First-principles data

According to r2SCAN+rVV10, NaAlSi (P4/nmm) has a unit cell volume (6 atoms) of 121.7 Å³. At the r2SCAN level, BaNiAlSi2 (Imm2) shows a unit cell volume (Z = 2) of 191.5 Å³. At the r2SCAN level, Nb2CoNi5 (C222) shows a unit cell volume (Z = 2) of 192.2 Å³. At the optPBE-vdW level, PSF3 (thiophosphoryl fluoride) (Pmn21) shows a unit cell volume of 186.7 Å³ and a number of formula units Z of 2. At the PBEsol level, PbCuHfO4 (I4mm) shows a unit cell volume (Z = 2) of 182.7 Å³. According to r2SCAN, YRh4Ga3 (P4/mmm) has a unit cell volume (Z = 1) of 119.9 Å³. According to r2SCAN+U, W2O5 (C2/c) has a unit cell volume (Z = 4) of 329.6 Å³. At the r2SCAN level, SrNiRuGe2 (I-4m2) shows a unit cell volume of 185.9 Å³ and a number of formula units Z of 2. According to PBEsol, Pt3Ag (C2/m) has a unit cell volume of 122.5 Å³ and a number of formula units Z of 2. At the r2SCAN level, Rb2CoCrO4 (I-4) shows a unit cell volume (Z = 2) of 258.6 Å³ and a volume per atom of 16.16 Å³. According to r2SCAN+U, Fe3TiO6 (Cm) has a unit cell volume (Z = 6) of 653.4 Å³. According to PBE, orthorhombic CrVO4 (Cmcm) has a unit cell volume (24 atoms) of 284.8 Å³. At the optB88-vdW level, In2Al2AsBi3 (P3m1) shows a unit cell volume of 275.6 Å³ and a number of formula units Z of 1. At the PET-OMAD-S (machine-learned potential) level, Cd4Sb2Te (I4/mmm) shows a unit cell volume of 445.4 Å³ and a number of atoms in the cell of 14. At the r2SCAN level, Al2AsSb (P-4m2) shows a unit cell volume of 104.3 Å³ and a number of atoms in the cell of 4. At the r2SCAN level, V6Pt7 (R-3m) (remark: doubtful) shows a unit cell volume (hexagonal axes, 39 atoms) of 604.5 Å³.